Crystal, Space group, Method, Unit cell volume [Å³], Number of formula units Z, Volume per atom [Å³]
NbWMo2, Cmm2, PET-MAD-S 1.6 (machine-learned potential), 130.7, 2, 16.34